Task: estimate the r²SCAN+rVV10 result for hexagonal Ca6PtTe2 (calcium platinum telluride) in P-62m.
Answer: net moment per formula unit 0.00 μB

Task: estimate the SOGGA result for tetragonal intermetallic MnCo2Al5 in I4/mmm (remark: another spin order may be lower).
Answer: net moment 1.87 μB/formula unit

Q: What does r²SCAN+rVV10 give for hexagonal SrThN2 (strontium thorium nitride) in P63/mmc?
A: The total magnetic moment is 0.00 μB per formula unit.

Q: What does r2SCAN give for Yb2InGe2 in P4/mbm?
A: The net magnetic moment is 0.00 μB per formula unit.

Q: What does r2SCAN give for ZnGa2HfN4 in Pmn21?
A: The total magnetic moment is 0.00 μB per formula unit.

Q: What does BEEF-vdW give for monoclinic intermetallic Co2Pt2NiRh2 in Pm (remark: another spin order may be lower)?
A: The total magnetic moment is 5.41 μB/formula unit.

Task: estimate the r2SCAN result for monoclinic Sc4HfTiN6 (scandium hafnium titanium nitride) in C2/m.
Answer: net moment per formula unit 0.00 μB

Task: estimate the r2SCAN result for Fe7Ni2 in P-3m1.
Answer: magnetic moment per formula unit 21.33 μB

Task: estimate the PBE result for monoclinic Cs2LiBS3 in Pc.
Answer: magnetic moment 0.00 μB/formula unit

Task: estimate the LDA result for rhombohedral BaTiF6 (barium titanium fluoride) in R-3m.
Answer: total spin moment per formula unit 0.00 μB

Q: What does PBE give for CeFe4B4 in P42/n?
A: The total spin moment per formula unit is 0.00 μB.

Task: estimate the HSE06+D3 result for trigonal Bi2Zn5Si4F36 in P-3.
Answer: total spin moment 0.00 μB per formula unit

Task: estimate the r2SCAN result for rhombohedral intermetallic Cr3Co7Ga6 in R-3m.
Answer: total spin moment 4.78 μB per formula unit

Task: estimate the r2SCAN result for tetragonal intermetallic YPt4In2 in I4/mmm.
Answer: net moment per formula unit 0.00 μB

Q: What does PBEsol give for Pt3Ge2 in C2/m?
A: The net magnetic moment is 0.00 μB per formula unit.

Q: What does r2SCAN give for tetragonal intermetallic Mn5Pb2Al in I4/mmm (remark: another spin order may be lower)?
A: The total magnetic moment per formula unit is 19.06 μB.